First-principles data

According to DFT-r2SCAN, the Sm-Cu-Ga compound SmCuGa₃ in I4mm has an unscreened Drude plasma energy of 4.91 eV, a minimum unscreened plasma energy over polarizations of 4.07 eV, a lowest-energy plasmon of 14.16 eV, a solar absorptance of an opaque sample of 39 %, a visible light transmission (VLT) through a 10 nm film of 16 % and a spectral width of the indefinite-permittivity range of 0.00 eV.
At the OFR2 level, the Hf-Ti-Pt-In compound HfTi₃Pt₁₈In₂ in I4mm shows a calculated band gap of 0.00 eV.
At the r2SCAN+rVV10 level, Pd (111) deposited on TiN (001) shows an interfacial work of separation of 2.71 J m-2, a metal–substrate work of adhesion Wa (not exceeding 2σ_metal) of 2.71 J m-2 and a vertical distance across the interface of 2.29 angstrom.
According to mBEEF, the Nb-Al compound NbAl₂ in P6/mmm has an atomic volume of 15.9 Å3/atom.